First-principles data

FrK2Au3Bi2 in R-3m
functional: GAM
orientationally averaged effective hole mass (harmonic average): 0.319 m0
GH: 7.36 GPa
E_VRH: 18.83 GPa
C11: 22.67 GPa
C12: 8.37 GPa
C13: 11.46 GPa